First-principles data

When Cs2HoNp3O12 (space group R-3m) is calculated with r2SCAN meta-GGA, the enthalpy of formation is -2.97 eV atom⁻¹.